Q: What does r2SCAN+rVV10 give for C6H4BO2Br [C2/c, no. 15]?
A: The shear modulus μ is 4.4 GPa, the elastic modulus is 11.7 GPa, the Poisson's ratio is 0.33, the theoretical density is 2.06 g cm⁻³, the B is 10.7 GPa and the A_U is 9.3.

Q: What does r2SCAN + spin-orbit coupling give for n-type conduction in SSeZr [P3m1, no. 156] (remark: The undoped crystal's own electrons and holes change the coefficient by 10 μV/K or more up to 10¹⁹ per cm³ at 900 K, and the second set's often at heavier doping and lower temperature too. Those values hang on the gap, and on giving electrons and holes the same relaxation time. r2SCAN usually makes a gap too narrow. HSE06 gives these bands a gap of 1.19 eV)?
A: The (PF/τ)_max (300 K) is 23 ×10¹⁰ W/(m K² s), the (PF/τ)_max (600 K) is 67 ×10¹⁰ W/(m K² s) and the (PF/τ)_max (900 K) is 110 ×10¹⁰ W/(m K² s).

Task: estimate the SCAN+rVV10 result for the AlIr2W (110) surface [P4/mmm, no. 123] (10.0 Å thin film) (remark: doubtful: it includes the strain energy of another functional's geometry).
Answer: γ_surf 3.60 J m-2

Task: estimate the r2SCAN+SOC result for BaPbSr2Hf2S8 [Amm2] (remark: doubtful: it includes the strain energy of another functional's geometry).
Answer: enthalpy of formation -1.86 eV/atom

Q: What does a dielectric-dependent hybrid + spin-orbit coupling give for the interface of BaxSr1−xHfO3 (x = 0.5) with Y0.5Bi0.5Sc0.25Lu0.75O3 on a (001) Y0.5Bi0.5Sc0.25Lu0.75O3 substrate (remark: this method failed a lab check: barrier for electrons)?
A: The conduction band discontinuity ΔE_c (positive if higher in Y0.5Bi0.5Sc0.25Lu0.75O3) is -0.317 eV.

Task: estimate the r2SCAN result for AlBa2C4LiN8 [P212121, no. 19].
Answer: electron effective mass m* 2.20 m₀

Task: estimate the HSE06 result for Ba2Ag2Te3 [C2/m] (temperature: 300).
Answer: HSE06 BTE lattice thermal conductivity κ_L in the best-conducting direction at 300 K 0.62 W m⁻¹ K⁻¹, mean lattice contribution to the thermal conductivity at 300 K with all elements monoisotopic (Boltzmann equation, HSE06) 0.52 W m⁻¹ K⁻¹, fraction of the scattering of heat-carrying phonons arising from four-phonon (4ph) processes in an HSE06 Boltzmann transport calculation at 300 K 17.0 %, phonon mean-free-path at a normalised accumulated thermal conductivity of 0.5 at 300 K (Peierls–Boltzmann equation, HSE06) 15.2 nm, a-axis lattice thermal conductivity at 300 K (BTE, HSE06) 0.49 W m⁻¹ K⁻¹ and κ_L along b at 300 K (BTE, HSE06) 0.62 W m⁻¹ K⁻¹

Q: What does r2SCAN+rVV10 give for C11H18N4S3 [P21]?
A: The enthalpy of formation is -0.08 eV/atom.

Task: estimate the r2SCAN with HSE06 band edges result for a Cd_{Zn} center in ordered Cd0.25Zn0.75Se [P-43m, no. 215] (at the allowed chemical potentials that minimize its formation energy).
Answer: defect formation enthalpy with the Fermi energy at midgap 0.04 eV

Task: estimate the r2SCAN+rVV10 result for PdS5Ta2 [Cmcm, no. 63].
Answer: density of states at the Fermi energy 0.048 per eV per atom

Task: estimate the r2SCAN result for SrReN3 [C2/c].
Answer: r2SCAN band gap without spin-orbit coupling 2.33 eV

Task: estimate the r2SCAN result for GePt6Y [P4/mmm, no. 123].
Answer: shortest Pt–Ge bond length 2.76 Å, nearest-neighbour Pt–Pt distance 2.76 Å and shortest Y–Pt bond length 2.85 Å

Q: What does r2SCAN give for Pd4Au2Bi3 [C2/m]?
A: The imaginary dielectric function ε_2 (interband only) at 3 eV is 14 and the imaginary dielectric function ε_2 (interband only) at 5 eV is 6.6.

Task: estimate the r2SCAN result for BaAgCuSi [R3m].
Answer: enthalpy of formation -0.21 eV/atom

Q: What does r2SCAN+rVV10 give for amorphous La8.1O57.3B15Si3.1Mg16.5 (remark: a learned potential made the glass; this method failed its lab check; its conductivities tend to be low)?
A: The Allen–Feldman (AF) thermal conductivity at T = 300 K is 0.744 W m⁻¹ K⁻¹ and the thermal diffusivity D at T = 300 K is 0.331 mm²/s.

Q: What does r2SCAN+U give for CFeKO7P [P21, no. 4]?
A: The density of states effective mass for electrons is 15 m₀, the effective conduction band density of states (300 K) is 1.5e+21 cm^-3, the separation between the lowest conduction band and the next one of the same spin is 0.00 eV, the valence-band hole effective mass is 2.4 m₀, the hole DOS effective mass is 6.7 m₀ and the effective valence band density of states (300 K) is 4.4e+20 cm^-3.